First-principles data

HSE06, on the structure from r2SCAN, of the electrons alone, at long wavelengths predicts that orthorhombic LiTaO₃ (lithium metatantalate) (Pnna, no. 52) has a birefringence in HSE06 of 0.175 and a refractive index in HSE06 of 1.994. As measured, LiTaO3 (R3c) has a size of the birefringence of 0.002 (stoichiometric composition) and a refractive index of 2.18 (at 633 nm, zero field).